Calculated properties

- CaMnSn (P4/nmm): DFT-r2SCAN (remark: may be too low, without LO-TO splitting) upper limit of the phonon spectrum 211 cm-1
- Ag3NbTe4 (P-43m): r2SCAN+rVV10 upper limit of the phonon spectrum 240 cm-1, maximum ωLO(Γ) 236 cm-1, phonon band centre 119 cm-1, first-moment Debye temperature 228 K, widest phononic band gap 63 cm-1, zero-point energy (ZPE) 22.1 meV atom⁻¹
- ZnAl2O4 spinel (Fd-3m): DFT-r2SCAN upper limit of the phonon spectrum 830 cm-1, maximum ωLO(Γ) 830 cm-1, phonon band centre 453 cm-1, first-moment Debye temperature 869 K, widest phononic band gap 0 cm-1, zero-point energy (ZPE) 84.2 meV atom⁻¹
- Se4Sn3Sr (Cmmm): r2SCAN+rVV10 (remark: has imaginary modes; may be too low, without LO-TO splitting) upper limit of the phonon spectrum 183 cm-1
- O5Si2Sr (Cmce): DFT-r2SCAN upper limit of the phonon spectrum 1124 cm-1, phonon band centre 486 cm-1, first-moment Debye temperature 932 K, widest phononic band gap 42 cm-1, zero-point energy (ZPE) 90.4 meV atom⁻¹, specific isochoric heat capacity cv at T = 298 K 0.575 J g⁻¹ K⁻¹
- Mo (Im-3m): DFT-r2SCAN upper limit of the phonon spectrum 268 cm-1, phonon band centre 193 cm-1, first-moment Debye temperature 371 K, widest phononic band gap 0 cm-1, zero-point energy (ZPE) 35.9 meV atom⁻¹, specific isochoric heat capacity cv at T = 298 K 0.241 J g⁻¹ K⁻¹ [measured: Debye temperature 380 K (approximate value)]
- MnO5Te2 (P4_2/nbc): r2SCAN+U upper limit of the phonon spectrum 769 cm-1, phonon band centre 326 cm-1, first-moment Debye temperature 625 K, widest phononic band gap 70 cm-1, zero-point energy (ZPE) 60.6 meV atom⁻¹, specific isochoric heat capacity cv at T = 298 K 0.403 J g⁻¹ K⁻¹
- BrHSr (P4/nmm): DFT-r2SCAN upper limit of the phonon spectrum 1032 cm-1, maximum ωLO(Γ) 1032 cm-1, phonon band centre 351 cm-1, first-moment Debye temperature 674 K, widest phononic band gap 577 cm-1, zero-point energy (ZPE) 65.3 meV atom⁻¹